Calculated properties

| Compound | Symmetry | Functional | Result |
|---|---|---|---|
| monoclinic B5O3N3 | Cc | r2SCAN meta-GGA | cell volume V 433.4 Å³; number of atoms in the cell 44 |
| tetragonal lead mercury telluride Pb4HgTe5 | I4/mmm | r2SCAN meta-GGA | conventional cell volume (Z = 2) 674.4 Å³; volume per atom 33.72 Å³ |
| trigonal Ga3Al3As2Sb4 | P3m1 | PET-MAD-S 1.6 (machine-learned potential) | unit-cell volume 326.5 Å³; number of formula units Z 1 |
| Li2S3 | Cmc21 | GGA-PBEsol | unit-cell volume (Z = 4) 364.1 Å³ |
| PbLaAlO4 | I4mm | GGA-PBEsol | unit cell volume 178.8 Å³; number of formula units Z 2 |
| monoclinic RbNaSiO3 | Cc | r2SCAN meta-GGA | unit cell volume (Z = 4) 363.1 Å³ |
| rhombohedral copper iodide CuI | R3m | PBE+D3(BJ) | volume of the conventional unit cell (hexagonal axes) 636.4 Å³; number of formula units Z 12 |
| LiNbO3 | Amm2 | r2SCAN meta-GGA | volume of the unit cell 239.4 Å³; number of atoms in the cell 20; volume per atom 11.97 Å³ |
| rhombohedral Ga5PAsSb3 | R3m | GGA-PBEsol | cell volume V (hexagonal axes) 769.0 Å³; number of formula units Z 3; volume per atom 25.63 Å³ |
| orthorhombic cesium yttrium cadmium selenide CsYCdSe3 | Cmcm | r2SCAN meta-GGA | volume of the unit cell (Z = 4) 770.4 Å³ |
| rhombohedral magnesium zinc sulfide Mg2Zn5S7 | R3m | GGA-PBEsol | volume of the unit cell (hexagonal axes) 844.9 Å³; number of formula units Z 3; volume per atom 20.12 Å³ |
| double perovskite Ba2LuBiO6 | - | r2SCAN meta-GGA | unit cell volume (Z = 4) 621.2 Å³ |
| trigonal TiMo2Si2C5 | P3m1 | MACE-MPA-0 (machine-learned potential) | unit cell volume 120.1 Å³; number of formula units Z 1; volume per atom 12.01 Å³ |
| hexagonal Ba-Ir compound Ba2Ir | P63mc | GGA-PBEsol | volume of the unit cell 241.4 Å³; number of atoms in the cell 6; volume per atom 40.23 Å³ |
| hexagonal lanthanum iridium silicide LaIr6Si4 | P-6m2 | r2SCAN meta-GGA | cell volume V 165.0 Å³; number of formula units Z 1 |
| rock-salt LiBr | Fm-3m | PET-OMat-S+D3(BJ) (machine-learned potential) | unit cell volume (Z = 4) 155.3 Å³; volume per atom 19.42 Å³ |
| Cr2GeC MAX phase | - | r2SCAN meta-GGA | cell volume 95.36 Å³; number of formula units Z 2 |
| NaCl-type SrO | - | GGA-PBE | unit cell volume 141.0 Å³; number of atoms in the cell 8 |
| tetragonal Mg-Zr-Zn compound MgZrZn2 | P4/mmm | GGA-PBEsol | volume of the unit cell 69.31 Å³; number of formula units Z 1; volume per atom 17.33 Å³ |
| orthorhombic FeCoPd2AsP | I212121 | MACE-MPA-0 (machine-learned potential) | unit cell volume (Z = 4) 319.5 Å³; volume per atom 13.31 Å³ |
| monoclinic V-Ni-Pt compound V2Ni8Pt | C2/m | r2SCAN meta-GGA | unit-cell volume 248.2 Å³; number of formula units Z 2 |
| monoclinic Pb2Cd2S3Te | Pm | r2SCAN meta-GGA | cell volume V 242.6 Å³; number of formula units Z 1 |
| antiferrodistortive SrTiO3 | - | HSEsol | unit-cell volume (20 atoms) 230.6 Å³ |
| Zn4SSe2Te | P3m1 | DFT-LDA | unit cell volume (8 atoms) 175.7 Å³; volume per atom 21.96 Å³ |